At the DFT-r2SCAN level, Zr$_3$SiC$_2$ (P6$_3$/mmc) shows a net magnetic moment μ of 0.00 μ_B/atom.
At the r2SCAN+rVV10 level, NpY$_3$Cs$_4$S$_8$ (R$\bar{3}$m) shows an effective mass of electrons in the (001) plane of 0.51 m_0 and a conduction-band effective mass along c of 0.62 m_0.
At the DFT-HSE06 level, C$_{12}$H$_{12}$BIN$_8$Pb (P$\bar{1}$) shows a calculated monolayer band gap of 4.62 eV.
At the DFT-r2SCAN level, Cu$_4$Er$_3$Si$_4$ (Immm) shows an unscreened Drude plasma energy of 3.22 eV, a minimum unscreened ħω_p over polarizations of 2.48 eV, a lowest bulk plasmon energy of 16.27 eV, a percentage of solar radiation absorbed by an opaque slab of 51 %, a visible light transmittance of a 10 nm film of 26 % and a width of the photon-energy range with hyperbolic dispersion of 0.00 eV.
At the DFT-r2SCAN level, Pt$_2$PdRu (P4/mmm) shows a Ru 4d orbital occupancy per atom of 7.1, a barycentre of the filled part of the Ru 4d band referenced to the Fermi energy of -3.25 eV, a Pd 4d orbital occupancy per atom of 9.3, a barycentre of the filled part of the Pd 4d band referenced to the Fermi energy of -2.77 eV, a Pt 5d orbital occupancy per atom of 8.8 and a barycentre of the filled part of the Pt 5d band referenced to the Fermi energy of -3.89 eV.
At the DFT-r2SCAN level, SnCdPAs (I2$_1$2$_1$2$_1$) (-1% biaxial strain in the (100) plane) (remark: without LO-TO splitting) shows a highest Γ-point phonon frequency of 328 1/cm.
According to DFT-r2SCAN, Ti$_2$Zr$_6$Hf (P6/mmm) has an average net Bader charge per Hf atom of 0.31 e, an average net Bader charge per Zr atom of -0.28 e and an average net Bader charge per Ti atom of 0.68 e.
According to DFT-r2SCAN, Al$_3$Mn$_4$Si$_4$ (I4/mmm) (remark: the magnetic order is undecided) has a highest magnetic moment on any atom of 0.49 μ_B, a spontaneous magnetization of 0.08 T, an abs((N_↑ − N_↓)/(N_↑ + N_↓)) at E$_F$ of 80 % and a lowest energy among non-FM spin configurations, referenced to FM of 0.0 meV per magnetic atom.